Calculated properties

compound; symmetry; method; atomisation energy per atom within the random phase approximation (RPA) [eV/atom]; ACFDT-RPA formation energy [eV/atom]
CuCaSrGe3; Fmmm, #69; the RPA on formation and cohesion (on r²SCAN's orbitals); 3.54; -0.55
NaLi2BP2O8; P-1; the RPA on formation and cohesion (on r²SCAN's orbitals); 5.10; -2.54
Hg4Mg6Ba; P-6m2, #187; the RPA on formation and cohesion (on r²SCAN's orbitals); 1.37; -0.32